formula & space group & method & average κ$_{L}$ at 300 K [W/m·K] & lattice thermal conductivity perpendicular to the c axis at 300 K [W/m·K] & c-axis component of the lattice thermal conductivity tensor at 300 K [W/m·K] & average κ$_{L}$ at 300 K (isotopically pure) [W/m·K] \\
\hline
BeTe$_{2}$Zn & P-4m2, tetragonal & PET-OMat-S (machine-learned potential) & 17.14 & 18.10 & 15.20 & 18.59 \\